At the r2SCAN level, Na2Li4Br3Cl3 (P3m1) shows a unit cell volume of 284.8 Å³, a number of atoms in the cell of 12 and a volume per atom of 23.73 Å³.

According to r²SCAN+rVV10, Cs3AcPu2Se6 (C2/m) has a unit cell volume (24 atoms) of 845.0 Å³.

According to r2SCAN, BaRuO3 (P6_3mc) has a unit cell volume of 145.5 Å³ and a number of formula units Z of 2.

According to PET-OMat-S (machine-learned potential), SnTe2 (P-3m1) (remark: doubtful: it relaxed to a cell whose proportions differ from the given one's by over 8%) has a unit cell volume of 94.98 Å³, a number of atoms in the cell of 3 and a volume per atom of 31.66 Å³.

According to MACE-MPA-0 (machine-learned potential), TiSi (Cmmm) has a unit cell volume of 57.73 Å³, a number of formula units Z of 2 and a volume per atom of 14.43 Å³.

According to PBEsol, RbAuSe (Cmcm) has a unit cell volume of 382.9 Å³ and a number of atoms in the cell of 12.

According to r²SCAN+rVV10, Bi3InO6 (Ia-3) has a unit cell volume of 1282 Å³ and a number of formula units Z of 8.

At the HSE03+SOC level, SrZrN2 (Imma) shows a unit cell volume (32 atoms) of 462.5 Å³.

At the SevenNet-l3i5 (machine-learned potential) level, PtNiGe2 (Pmn2_1) shows a unit cell volume of 122.0 Å³ and a number of formula units Z of 2.

According to r2SCAN, Co2Pt (Cmcm) has a unit cell volume (Z = 4) of 149.8 Å³.

According to r2SCAN, MoPd4Pt4 (I4/mmm) has a unit cell volume (Z = 2) of 270.0 Å³ and a volume per atom of 15.00 Å³.

According to r2SCAN, Ca3Rh6P5 (Pmmn) has a unit cell volume (Z = 2) of 456.7 Å³ and a volume per atom of 16.31 Å³.

At the optB86b-vdW level, CuAsTe (P-3m1) shows a unit cell volume (6 atoms) of 151.7 Å³ and a volume per atom of 25.28 Å³.

At the r2SCAN level, MnCuAu4 (C2/m) shows a unit cell volume of 194.6 Å³, a number of atoms in the cell of 12 and a volume per atom of 16.22 Å³.

According to r²SCAN+rVV10, PbO (Pmn21) has a unit cell volume (4 atoms) of 75.20 Å³.

According to r²SCAN+rVV10+SOC, MgBeSi2As4 (I-4) has a unit cell volume of 335.8 Å³ and a number of atoms in the cell of 16.

According to r2SCAN, Mg5Rh2Pt (P4/mmm) has a unit cell volume (8 atoms) of 132.2 Å³.

At the PBEsol level, Pb3PdO4 (I4/mmm) shows a unit cell volume (Z = 2) of 250.7 Å³.

At the r2SCAN level, MoCo4Al5 (P4/mmm) shows a unit cell volume (10 atoms) of 119.9 Å³.

At the r²SCAN+D4 level, ZrTe2S (P2_1/m) shows a unit cell volume (Z = 2) of 224.2 Å³ and a volume per atom of 28.02 Å³.

According to PET-OMat-S+D3(BJ) (machine-learned potential), Sb4S2TeSeCl4 (Cm) (remark: doubtful: it relaxed to a cell whose proportions differ from the given one's by over 8%) has a unit cell volume (24 atoms) of 670.1 Å³ and a volume per atom of 27.92 Å³.

At the PBEsol level, MgPd2Ga (Fm-3m) shows a unit cell volume (16 atoms) of 234.7 Å³.

At the r2SCAN level, YSc2InN4 (I4/mmm) shows a unit cell volume of 202.4 Å³ and a number of atoms in the cell of 16.

According to PBEsol, Sc3N2 (P-3m1) has a unit cell volume (Z = 1) of 69.08 Å³.